{"formula": "Cu2AuF6", "sg": "C2/c", "xc": "r2SCAN+U", "minimum copper–fluorine bond distance d_min [Å]": 1.86, "minimum gold–fluorine bond distance d_min [Å]": 2.08}
{"formula": "NaCdP", "sg": "Pnma", "xc": "r2SCAN shifted to the HSE06 gap", "calculated onset–gap separation (E_onset − E_gap) [eV]": 0.11, "direct optical absorption onset E_onset at 10 μm⁻¹ [eV]": 1.98, "optical absorption coefficient for vertical transitions at a wavelength of 589 nm [per μm]": 12, "photovoltaic efficiency limit of a 0.5 μm film from direct optical transitions [%]": 25.9}
{"formula": "SnSbAs", "sg": "P3m1", "xc": "r2SCAN+rVV10", "average Bader charge of Sn [e]": 0.42, "average Bader charge of Sb [e]": 0.06, "average Bader charge of As [e]": -0.48}
{"formula": "C21H15NO8", "sg": "P1", "xc": "r2SCAN+rVV10", "energy above the convex hull [meV/atom]": 198, "cohesive energy (E_coh) [eV atom⁻¹]": 5.36, "theoretical density [g/cm^3]": 1.60}
{"formula": "Sc2Co3Pt", "sg": "P63/mmc", "xc": "r²SCAN", "Co NQCC (absolute value) [MHz]": 10.0, "position of the highest-frequency peak in the cobalt NQR spectrum [MHz]": 2.13}
{"formula": "CuCoZrS4", "sg": "Imma", "xc": "r2SCAN + spin-orbit coupling", "remark": "The undoped crystal's own electrons and holes change the coefficient by 10 μV/K or more up to 10¹⁸ per cm³ at 300 K, up to 10²⁰ at 600 K and up to 10²⁰ at 900 K, and the second set's often at heavier doping and lower temperature too. Those values, of which some even have their sign reversed, hang on the gap, and on giving electrons and holes the same relaxation time. r2SCAN usually makes a gap too narrow", "intrinsic Seebeck coefficient at 300 K with DOS scattering [uV/K]": -94, "intrinsic Seebeck coefficient at 600 K with DOS scattering [uV/K]": -47, "intrinsic Seebeck coefficient at 900 K with DOS scattering [uV/K]": -26}
{"formula": "LaNiPdSn2", "sg": "P4/nmm", "xc": "r²SCAN", "volume [Å3/atom]": 21.6}
{"formula": "Zr2PdGa3", "sg": "Cm", "xc": "r²SCAN", "B0 [GPa]": 132}
{"formula": "Ba5Zn5In", "sg": "P-6m2", "xc": "r²SCAN", "nearest-neighbour Zn–Zn distance [Å]": 2.55, "minimum barium–indium bond distance d_min [Å]": 3.50, "minimum barium–zinc bond distance d_min [Å]": 3.51}
{"formula": "Tm3B5O12", "sg": "Pmna", "case": "Si_B center, Wyckoff position 4h (0, 0.46, 0.85), at the chemical potential limit most favourable to the defect", "xc": "r2SCAN with HSE06 band edges", "defect formation energy ΔHD,q (q = +1, EF = EV) [eV]": -3.45, "defect formation energy ΔHD,q (q = -1, EF = EV) [eV]": 9.27}
{"formula": "Be2PoTe", "sg": "Pna21", "xc": "HSE06+D3", "calculated Eg^dir [eV]": 2.55, "calculated band gap including spin-orbit coupling [eV]": 1.91, "theoretical density [g/cm^3]": 6.58}
{"formula": "CoCr2GeO6", "sg": "R3", "xc": "r2SCAN+U", "G [GPa]": 109, "Young's modulus E [GPa]": 281, "Poisson's ratio": 0.29, "theoretical density [g/cm^3]": 5.62, "modulus of hydrostatic compression [GPa]": 221, "universal elastic anisotropy index": 0.02}
{"formula": "ScPdCu", "sg": "I4mm", "xc": "r²SCAN", "theoretical density [g/cm^3]": 7.514, "mean nearest-neighbour distance [Å]": 2.744, "lattice parameter along the a axis [Å]": 3.347, "lattice parameter c [Å]": 8.477, "average distance from the Sc site to its 10 nearest neighbors [Å]": 2.775}
{"formula": "Ni6AlSn", "sg": "P4/mmm", "case": "compare: elements", "xc": "RPBE", "RPBE equilibrium volume [Å3/atom]": 12.53, "RPBE formation energy [eV atom⁻¹]": -0.275, "largest atomic magnetic moment calculated with the RPBE functional [Bohr magnetons]": 0.33}
{"formula": "Mg2Ti3O8", "sg": "P63mc", "case": "holes", "xc": "HSE06 + spin-orbit coupling", "Seebeck coefficient α for a doping density of 1e+18/cm³ at 900 K [uV/K]": 892, "Seebeck coefficient α for a doping density of 1e+19/cm³ at 900 K [uV/K]": 694, "Seebeck coefficient α for a doping density of 1e+20/cm³ at 900 K [uV/K]": 495, "Seebeck coefficient α for a doping density of 1e+21/cm³ at 900 K [uV/K]": 296}
{"formula": "C2/c Li3TaO4(001) on Pm-3m SrZrO3(100)", "xc": "r2SCAN+rVV10", "ideal work of separation [J m-2]": 2.26, "smallest cross-interface atomic separation [Å]": 1.99, "interfacial dipole energy [eV]": 0.929}